| Compound | Space group | Functional | Result |
|---|---|---|---|
| Rb₂AlHF₄ | P4/mmm, No. 123 | r²SCAN shifted to the HSE06 gap | zero-frequency electronic refractive index 1.42; optical dielectric constant 2.02; index of refraction at 589 nm 1.43; long-wavelength Δn 0.037; optical anisotropy Δn (589 nm) 0.040; V-number 79 |
| orthorhombic FeTe₂ | - | r²SCAN shifted to the HSE06 gap | zero-frequency electronic refractive index 4.11; optical dielectric constant 16.9; index of refraction at 589 nm 5.07; long-wavelength Δn 0.528; optical anisotropy Δn (589 nm) 0.674; threshold energy for direct absorption of 1 per micrometer 1.74 eV |
| SrAg₂Se₂ | I4/mmm, No. 139 | r²SCAN shifted to the HSE06 gap | zero-frequency electronic refractive index 2.84; optical dielectric constant 8.07; index of refraction at 589 nm 3.25; long-wavelength Δn 0.514; optical anisotropy Δn (589 nm) 0.948; threshold energy for direct absorption of 1 per micrometer 1.49 eV |
| Tl₂Np₃SnS₈ | R3m, No. 160 | r²SCAN+rVV10 shifted to the HSE06 gap | zero-frequency electronic refractive index 2.53; optical dielectric constant 6.41; index of refraction at 589 nm 2.93; long-wavelength Δn 0.075; optical anisotropy Δn (589 nm) 0.228; threshold energy for direct absorption of 1 per micrometer 1.85 eV |